Computed values

tetragonal ZrZnGe2 (P4/nmm) by PBEsol => B0 117 GPa
Sr4SbAs (P4/mmm) by r²SCAN+rVV10 => B0 34 GPa
MgSnO3 (R3c), (11-20) surface, 10.5 Å film by SCAN (remark: doubtful: it includes the strain energy of another functional's geometry) => surface energy per unit area 1.85 J m-2
α-gallium germanium telluride by HSE06 + spin-orbit coupling => intrinsic Seebeck coefficient along the a axis at 600 K -472 μV K⁻¹, intrinsic Seebeck coefficient along the a axis at 900 K -372 μV K⁻¹, intrinsic Seebeck coefficient along the c axis at 600 K 277 μV K⁻¹, intrinsic Seebeck coefficient along the c axis at 900 K 178 μV K⁻¹
tetragonal Tl2HgSnSe4 (I-42m) by r²SCAN+rVV10 => ω_max 248 cm^-1, zone-center wavenumber νLO of the highest longitudinal mode 248 cm^-1, first moment of the normalized phonon density of states 96 cm^-1, Debye temperature θD from the average phonon frequency 184 K, largest gap in the phonon spectrum 30 cm^-1, E_ZPE 17.8 meV/atom
GaAl3O6 (R-3) by r²SCAN+rVV10 => formation energy -3.05 eV per atom
scheelite scandium vanadate, biaxial ε∥ = -1.5%, (001) plane by PBEsol => lowest zone-center optical phonon frequency (negative if imaginary) 168.6 cm^-1, mean clamped-ion dielectric constant 6.125, polarization-averaged long-wavelength refractive index 2.475, double refraction (ne − no) -0.173
tetragonal AlInP2(100) [zincblende (110)]/cubic CuBr(110) by r²SCAN+rVV10 with HSE06 band edges (remark: this method missed its lab check) => valence band offset (AlInP2 relative to CuBr) 0.21 eV, conduction band offset (AlInP2 relative to CuBr) 0.21 eV
CuAlSiSe4 (I-4) by r2SCAN (remark: signs depend on the cell's orientation) => piezoelectric modulus e14 -0.04 C m⁻², piezoelectric modulus e15 0.04 C m⁻², piezoelectric modulus e31 0.06 C m⁻², piezoelectric modulus e36 -0.10 C m⁻²
hexagonal W4AlGeC2 (P-6m2) by HSEsol => lowest zone-center optical phonon frequency (negative if imaginary) 55.25 cm^-1
monoclinic Cd2Sn2SbP3 (C2), In substituting for Cd (In_Cd) by HSE06 => charge-state transition level (+1/0) referenced to the VBM 0.80 eV, charge-state transition level (+1/0) under the CBM 0.00 eV
orthorhombic CaRh6In5 (Cmmm) by r2SCAN => electric field gradient Vzz at Ca -0.15 ×10²¹ V/m², η of the EFG at Ca 0.38, Ca NQCC (absolute value) 0.151 MHz, maximum calcium nuclear quadrupole resonance (NQR) frequency 0.032 MHz
hexagonal SrZnPoO (P6_3mc) by r2SCAN => formation energy -1.68 eV per atom
Na3TaSeS3 (R3m) by r²SCAN+rVV10 => Ta NQCC (absolute value) 238 MHz, maximum tantalum nuclear quadrupole resonance (NQR) frequency 51.1 MHz, electric field gradient Vzz at Se 0.48 ×10²¹ V/m², η of the EFG at Se 0.00, electric field gradient Vzz at S -0.66 ×10²¹ V/m², η of the EFG at S 0.37
Ca8Ag2Au (C2/m) by r2SCAN (remark: metallic, and in good metals electrons carry most of the heat) => B/G 2.98, longitudinal sound velocity vL 3.27 km s⁻¹, transverse wave speed cT 1.58 km s⁻¹, average sound velocity 1.77 km s⁻¹, Debye temperature 162 K, minimum lattice thermal conductivity κ_min 0.34 W/m-K
grossular garnet Ca3Al2Si3O12, Ti substituting for Al (Ti_Al) by r²SCAN with HSE06 band edges => charge-state transition level (+1/0) referenced to the VBM 4.06 eV, charge-state transition level (+1/0) under the CBM 3.01 eV, charge-state transition level (0/-1) referenced to the VBM 6.16 eV, charge-state transition level (0/-1) under the CBM 0.90 eV
trigonal W3MoTe6Se2 (P3m1), hole-type charge carriers by r²SCAN + spin-orbit coupling (remark: The undoped crystal's own electrons and holes change the coefficient by 10 μV/K or more up to 10¹⁹ per cm³ at 300 K, up to 10¹⁹ at 600 K and up to 10²⁰ at 900 K, and the second set's often at heavier doping and lower temperature too. Those values, of which some even have their sign reversed, hang on the gap, and on giving electrons and holes the same relaxation time. r2SCAN usually makes a gap too narrow. HSE06 gives these bands a gap of 0.30 eV) => Seebeck coefficient (1e+18 cm⁻³ doping, 600 K) -34 μV K⁻¹, Seebeck coefficient (1e+19 cm⁻³ doping, 600 K) 51 μV K⁻¹, Seebeck coefficient (1e+20 cm⁻³ doping, 600 K) 130 μV K⁻¹, Seebeck coefficient (1e+21 cm⁻³ doping, 600 K) 63 μV K⁻¹
monoclinic ordered HfTe0.5Se0.5 (Pc) by SCAN => mixing enthalpy with respect to I41md HfSe and I41md HfTe 62.83 meV/atom
tetragonal silicon phosphide (I4mm), with the lattice vectors of GeP by r2SCAN => nearest-neighbor distance averaged over all atoms 2.352 Å, average nearest-neighbor distance at the 5-coordinate Si site 2.511 Å
Cd3BeTe4 (I-42m) by r2SCAN (remark: signs depend on the cell's orientation) => SHG coefficient d14 -45.6 pm/V
orthorhombic Ba3Ga3Si (Imm2) by r2SCAN => electric field gradient Vzz at Si -1.23 ×10²¹ V/m², η of the EFG at Si 0.49
rhombohedral Sr7Nb6O21 (R-3), neutral O vacancy defect (v_O), 18f (0.0, 0.44, 0.14), under oxygen-rich growth conditions by r2SCAN => unrelaxed defect formation energy 6.60 eV, ΔM_net 0.0 μ_B
two-layer TaCoTe3 slab by r²SCAN+rVV10 (remark: this method failed a lab check: work of separation) => interlayer separation energy 0.327 J m-2
tetragonal TaFe2Ni (P4/mmm) by r2SCAN => DOS at EF 0.47 per eV per atom